Calculated properties

r²SCAN+rVV10 predicts that CsAgPu2S4 (Cmcm) has a magnetic moment of 1.25 μB/atom.
DFT-r2SCAN gives Sr2AgInP2H2 (P21/m) a magnetic moment of 0.00 μB/atom.
DFT-r2SCAN gives Fe6Si2B (P-62m) a magnetic moment of 1.48 μB/atom.
DFT-r2SCAN predicts that CaY4Pt3 (I4/mcm) has a magnetic moment of 0.00 μB/atom.
PBEsol+SOC gives C15 EuRh2 (under biaxial strain of -3.6% in the (001) plane) a magnetic moment of 2.08 μB/atom.
r²SCAN+rVV10 predicts that CaY7Si8Te24 (P312) has a magnetic moment of 0.00 μB/atom.
DFT-r2SCAN predicts that Y2ZrAg (P4/mmm) has a magnetic moment of 0.00 μB/atom.
r²SCANh gives Sr7CaCu16Si8Se32 (P1) a magnetic moment of 0.00 μB/atom.
DFT (LDA) predicts that MnTe (manganese telluride) (Cmc21) (+1.6% uniaxial strain parallel to [100]) has a magnetic moment of 0.00 μB/atom.
DFT-r2SCAN gives Th2Ge2SiTe (Amm2) a magnetic moment of 0.00 μB/atom.
DFT-r2SCAN predicts that Ti8FeCu3 (P4/mmm) has a magnetic moment of 0.00 μB/atom.
DFT-r2SCAN gives Sc2ZrFe (Imm2) a magnetic moment of 0.00 μB/atom.